Computed values

Ag2CdGeTeSe3 in Cm, electrons by HSE06 with spin–orbit coupling => thermopower at 900 K for a doping level of 1e+18 cm⁻³ -321 μV K⁻¹, thermopower at 900 K for a doping level of 1e+19 cm⁻³ -181 μV K⁻¹, thermopower at 900 K for a doping level of 1e+20 cm⁻³ -87 μV K⁻¹